Computed values

According to LDA, TiCo₂Al (P4/mmm) has a conventional cell volume (4 atoms) of 46.41 Å³ and a volume per atom of 11.60 Å³. According to LDA, InGeTe (R3̄m) has a conventional cell volume (hexagonal axes, 18 atoms) of 539.6 Å³. At the HSE level, Heusler ScCo₂Sn (remark: doubtful) shows a conventional cell volume of 259.8 Å³, a number of formula units Z of 4 and a volume per atom of 16.24 Å³. At the HSE level, La₃In₂ (I4/mmm) shows a conventional cell volume (10 atoms) of 325.2 Å³.